Simulation summary

Q: What does r2SCAN+rVV10 give for InVF3 [Pm-3m]?
A: The unit cell volume (5 atoms) is 71.80 Å³ and the volume per atom is 14.36 Å³.

Q: What does LAK give for Mo2SiGe [Amm2]?
A: The cell volume is 121.0 Å³ and the number of formula units Z is 2.

Q: What does r²SCAN give for Ba2Sr [P-3m1]?
A: The unit-cell volume (3 atoms) is 188.7 Å³.

Q: What does PBE give for Sn2SiGe3 [Cm]?
A: The volume of the unit cell (Z = 2) is 324.7 Å³ and the volume per atom is 27.06 Å³.

Task: estimate the r²SCAN result for ferruccite (sodium tetrafluoroborate).
Answer: unit-cell volume 278.7 Å³ and number of formula units Z 4

Q: What does bond-order (force field) give for ordered CdTe0.5Se0.5 [P-4m2]?
A: The unit cell volume is 122.5 Å³ and the number of atoms in the cell is 4.

Task: estimate the r2SCAN+rVV10 result for PrPtBi [F-43m].
Answer: volume of the conventional unit cell 320.4 Å³ and number of formula units Z 4

Q: What does r²SCAN give for BiMg2InO6 [R3]?
A: The volume of the conventional unit cell (hexagonal axes) is 352.8 Å³ and the number of atoms in the cell is 30.

Task: estimate the r2SCAN+U result for TlSrUCl6 [P-31c].
Answer: unit-cell volume 635.0 Å³ and number of formula units Z 2

Q: What does rVV10 give for Sn2GeCuSe4 [Pm]?
A: The cell volume (Z = 1) is 208.6 Å³.

Q: What does HSE06 give for Nb2Ni [C2/m]?
A: The cell volume V (6 atoms) is 91.35 Å³.

Q: What does r²SCAN give for Y2NiCu [Amm2]?
A: The conventional cell volume (8 atoms) is 166.0 Å³.

Task: estimate the SCAN+rVV10 result for Rb3ClBr2 [P-3m1].
Answer: unit-cell volume 229.7 Å³ and number of formula units Z 1

Task: estimate the PBEsol result for Cd2SePo [I-42d].
Answer: unit cell volume (Z = 4) 518.6 Å³

Task: estimate the optB88-vdW result for YCuSnS3 [Ama2].
Answer: unit-cell volume (24 atoms) 521.2 Å³ and volume per atom 21.72 Å³

Q: What does r²SCAN give for Mg3Ag5Sn [P6_3/mcm]?
A: The unit cell volume (Z = 2) is 336.2 Å³.

Task: estimate the r2SCAN+rVV10 result for arsenic trifluoride [P2_12_12_1].
Answer: volume of the unit cell 250.1 Å³ and number of atoms in the cell 16

Task: estimate the PBEsol result for LiBiO3 [R-3].
Answer: conventional cell volume (hexagonal axes, 30 atoms) 373.4 Å³

Task: estimate the HSE06 result for Sc4CSb2 [I4/mmm].
Answer: cell volume V (14 atoms) 290.9 Å³

Task: estimate the r2SCAN+rVV10 result for Cs10Po4S [I4/m].
Answer: unit cell volume (Z = 2) 1723 Å³ and volume per atom 57.44 Å³

Task: estimate the LDA result for KYSn2O6 [Amm2].
Answer: unit-cell volume 253.6 Å³, number of atoms in the cell 20 and volume per atom 12.68 Å³

Task: estimate the PBEsol result for K3SbO4 [P-43n].
Answer: cell volume (Z = 2) 327.2 Å³

Task: estimate the PBEsol result for ZrAgGa [P-6m2].
Answer: cell volume 53.33 Å³ and number of atoms in the cell 3

Task: estimate the r²SCAN result for Ga5PAs4 [I-4m2].
Answer: cell volume 444.5 Å³ and number of formula units Z 2